r2SCAN+U+rVV10 run on trigonal CsLiVCl6 [P312, No. 149] finished: effective valence band density of states (300 K) = 5.5e+20 cm⁻³, energy separation to the next valence band of the same spin = 0.41 eV, E_VBM − E_VBM(opposite spin) = 0.50 eV
DFT-r2SCAN run on ThP7 [P212121] finished: density of states at the Fermi energy including spin-orbit interaction = 0.11 per eV per atom
DD-RSH-CAM run on tetragonal KCdPS4 [I-4, No. 82] finished: theoretical Eg (direct) = 5.163 eV
r2SCAN+U run on tetragonal ZnV2O4 [I4_1/a, No. 88] finished: electric field gradient Vzz at Zn = -0.185 ×10²¹ V/m², asymmetry parameter of the electric field gradient at Zn = 0.63, absolute value of eQV_zz/h at the zinc nucleus = 0.547 MHz, Zn NQR frequency ν_NQR (highest line) = 0.154 MHz, electric field gradient Vzz at V = -7.17 ×10²¹ V/m², asymmetry parameter of the electric field gradient at V = 0.23
r2SCAN shifted to the HSE06 gap run on trigonal Cs3LuSb2O6 [P-3m1, No. 164] finished: no(589 nm) = 1.98, index of refraction along c at a wavelength of 589 nm = 1.89
DFT-HSE06 run on orthorhombic Ta2NiTeSe4 [Cmcm, No. 63] finished: theoretical electronic band gap = 0.00 eV
r2SCAN + SOC run on tetragonal Zr2Ni2AlSb [I-42d, No. 122], electron carriers (remark: The undoped crystal's own electrons and holes change the coefficient by 10 μV/K or more up to 10¹⁸ per cm³ at 600 K and up to 10¹⁹ at 900 K, and the second set's often at heavier doping and lower temperature too. Those values hang on the gap, and on giving electrons and holes the same relaxation time. HSE06 gives these bands a gap of 0.71 eV) finished: thermopower at 300 K for a doping level of 1e+18 cm⁻³ = -574 μV/K, thermopower at 300 K for a doping level of 1e+19 cm⁻³ = -377 μV/K, thermopower at 300 K for a doping level of 1e+20 cm⁻³ = -190 μV/K, thermopower at 300 K for a doping level of 1e+21 cm⁻³ = -50 μV/K
DFT-r2SCAN run on Sc4NiZnGa2 [R-3m] finished: electric field gradient Vzz at Ni = 1.32 ×10²¹ V/m², asymmetry parameter of the electric field gradient at Ni = 0.00, absolute value of eQV_zz/h at the nickel nucleus = 5.18 MHz, Ni NQR frequency ν_NQR (highest line) = 2.59 MHz, electric field gradient Vzz at Zn = -0.92 ×10²¹ V/m², asymmetry parameter of the electric field gradient at Zn = 0.00
DFT-r2SCAN run on cubic Y2ZnIn [Fm-3m, No. 225] finished: interband part of Im ε(ω) at a photon energy of 0.5 eV = 19, interband part of Im ε(ω) at a photon energy of 0.75 eV = 12, interband part of Im ε(ω) at a photon energy of 1 eV = 20, interband part of Im ε(ω) at a photon energy of 1.25 eV = 31, interband part of Im ε(ω) at a photon energy of 1.5 eV = 30, interband part of Im ε(ω) at a photon energy of 2 eV = 22
DFT-HSE06 run on rhombohedral AuPbAs [R3m, No. 160] finished: theoretical Eg (direct) = 0.831 eV, hole eff. mass (directional harmonic avg.) = 0.201 m₀
r2SCAN+rVV10 run on tetragonal Fr4PoS [P4/mmm, No. 123] finished: electron effective mass mn* (density of states) = 0.26 m₀, conduction-band effective DOS at 300 K = 3.4e+18 cm⁻³, gap to the next-higher conduction band = 1.00 eV, hole effective mass mp* = 2.6 m₀, valence band DOS mass = 4.6 m₀, effective valence band density of states (300 K) = 2.5e+20 cm⁻³
DFT-r2SCAN run on tetragonal CaHf(AsO4)2 [I-4m2, No. 119], absolute temperature 300 K finished: κL along a in a single 100 nm grain = 4.6 W m-1 K-1, lattice thermal conductivity along the b axis within a single 100 nm grain = 4.6 W m-1 K-1, phonon thermal conductivity in the c direction inside one 100 nm grain = 5.8 W m-1 K-1
DFT-r2SCAN run on orthorhombic NbNi3Au2 [Cmmm, No. 65] finished: interband part of Im ε(ω) at a photon energy of 0.5 eV = 33, interband part of Im ε(ω) at a photon energy of 0.75 eV = 42, interband part of Im ε(ω) at a photon energy of 1 eV = 45, interband part of Im ε(ω) at a photon energy of 1.25 eV = 58, interband part of Im ε(ω) at a photon energy of 1.5 eV = 45, interband part of Im ε(ω) at a photon energy of 2 eV = 33
r2SCAN+rVV10 run on P-4m2 InGaP2(001) [zincblende (100)] on Fm-3m MnSe(100) finished: ideal work of separation = 1.01 J m-2, minimum distance across the interface d_min = 2.63 angstrom, interfacial dipole shift = 0.328 eV
DFT-r2SCAN run on orthorhombic RbHg2 [Imma, No. 74] finished: volume = 34.7 Å³/atom
DFT-r2SCAN run on tetragonal Nb3PdAu [I4mm, No. 107] finished: Re εr at 633 nm wavelength = 3.7, dielectric loss factor ε″ at 633 nm wavelength = 27